Fe7Ga3 intermetallic (space group #12) was studied in r2SCAN meta-GGA, where its unit-cell volume equals 494.0 Å³ and its number of atoms in the cell equals 40.
Within DFT (PBEsol), CaIn2Te4 (calcium indium telluride) (space group #66) is found to have a unit-cell volume (28 atoms) of 921.7 Å³.
Cu (space group Fm-3m) was studied in DFT (PBE), where its unit-cell volume (4 atoms) equals 48.12 Å³.
Nb3Ir4Zn intermetallic (space group #123) was studied in r2SCAN meta-GGA, where its unit-cell volume equals 122.6 Å³, its number of formula units Z equals 1 and its volume per atom equals 15.32 Å³.
Ni2AgCu3Al2 intermetallic (space group #160) was studied in DFT (PBEsol), where its unit-cell volume (hexagonal axes) equals 297.0 Å³ and its number of formula units Z equals 3.
Within r2SCAN meta-GGA, Ni7AsP2 (space group #9) is found to have a unit-cell volume of 456.0 Å³, a number of atoms in the cell of 40 and a volume per atom of 11.40 Å³.
Tl2TeBr6 (space group P4/mnc) was studied in OFR2, where its unit-cell volume equals 578.0 Å³ and its number of atoms in the cell equals 18.
CsWOF6 (space group Cm) was studied in r2SCAN+rVV10, where its unit-cell volume equals 588.6 Å³ and its number of atoms in the cell equals 36.
Within PW91, SrCaTiSnO6 (space group #47) is found to have a unit-cell volume (Z = 1) of 128.0 Å³ and a volume per atom of 12.80 Å³.
Within r2SCAN meta-GGA, BaAgZnO3 (space group Cmc21) is found to have a unit-cell volume (144 atoms) of 2160 Å³.
Within r2SCAN+rVV10, Bi2InTe3 (space group P2/m) is found to have a unit-cell volume (Z = 4) of 801.1 Å³.
Within r2SCAN meta-GGA, CaMnRhP2 (calcium manganese rhodium phosphide) (space group #119) is found to have a unit-cell volume (Z = 2) of 158.8 Å³ and a volume per atom of 15.88 Å³.
Within r2SCAN meta-GGA, CdTiPt6 (space group P4/mmm) is found to have a unit-cell volume of 124.6 Å³ and a number of formula units Z of 1.
Pb3ZrTi2O9 (space group Pmm2) was studied in r2SCAN meta-GGA, where its unit-cell volume equals 203.4 Å³, its number of atoms in the cell equals 15 and its volume per atom equals 13.56 Å³.
Within DFT-LDA, α-V2O5 (space group Pmmn) is found to have a unit-cell volume (14 atoms) of 162.7 Å³.
In2PAs (space group #156) was studied in DFT (PBEsol), where its unit-cell volume equals 214.1 Å³ and its number of formula units Z equals 2.
Within HSE06 hybrid DFT, Ba2Y2Li3Ag (space group I4mm) is found to have a unit-cell volume (16 atoms) of 507.8 Å³.
Within PBE+D3, Ge3Si (space group #156) is found to have a unit-cell volume of 90.80 Å³ and a number of formula units Z of 1.
Within PBEsol+SOC, zinc-blende LiF (space group #216) is found to have a unit-cell volume (8 atoms) of 79.91 Å³.
β-NaFeO2-type MgSiN2 was studied in DFT-LDA, where its unit-cell volume (16 atoms) equals 167.7 Å³.
Ca4Ir4Ru3Au intermetallic (space group #10) was studied in r2SCAN meta-GGA, where its unit-cell volume (Z = 1) equals 216.3 Å³ and its volume per atom equals 18.03 Å³.
Within r2SCAN meta-GGA, Nb2V2CoNi intermetallic (space group #38) is found to have a unit-cell volume (Z = 4) of 332.6 Å³ and a volume per atom of 13.86 Å³.
AlTaO4 (space group Cmmm) was studied in DFT (PBEsol), where its unit-cell volume (Z = 2) equals 124.2 Å³.
Ir2Cu2SO5 (space group #8) was studied in SevenNet-l3i5 (machine-learned potential) (remark: doubtful: it relaxed to a cell whose proportions differ from the given one's by over 8%), where its unit-cell volume equals 258.1 Å³, its number of atoms in the cell equals 20 and its volume per atom equals 12.90 Å³.